First-principles data

Mg3BN3 (P4/mmm, No. 123) by PBEsol → cell volume 74.51 Å³, number of atoms in the cell 7
PdInTe4 (P-1, No. 2) by r2SCAN+rVV10 → cell volume (Z = 2) 328.9 Å³, volume per atom 27.41 Å³
Fe4CoCuAs4 (I-4, No. 82) by r2SCAN → cell volume (Z = 2) 297.4 Å³
K2C2O4 (P21/c) by r2SCAN+rVV10 → cell volume 220.6 Å³, number of formula units Z 2
LuPd2Sn (Fm-3m) by LDA → cell volume (Z = 4) 281.4 Å³, volume per atom 17.59 Å³
Ga2In8AsP3Sb6 (Pm, No. 6) by PET-MAD-S 1.6 (machine-learned potential) → cell volume 603.7 Å³, number of formula units Z 1, volume per atom 30.18 Å³
NpRuSbH2 (Cmcm, No. 63) by r2SCAN → cell volume (20 atoms) 280.0 Å³
BeCd2S3 (P3m1, No. 156) by PET-OMat-S (machine-learned potential) → cell volume 264.5 Å³, number of atoms in the cell 12, volume per atom 22.04 Å³
SrPdSn2Si (I4mm, No. 107) by r2SCAN → cell volume (Z = 2) 234.7 Å³, volume per atom 23.47 Å³
In2GeTe (I-42d, No. 122) by MACE-MPA-0 (machine-learned potential) → cell volume (16 atoms) 538.8 Å³, volume per atom 33.67 Å³
InCu7O4 (C2/m, No. 12) by MACE-MPA-0 (machine-learned potential) → cell volume 346.6 Å³, number of atoms in the cell 24
Tm2Co3Os (P6_3/mmc, No. 194) by revTPSS → cell volume (Z = 2) 177.8 Å³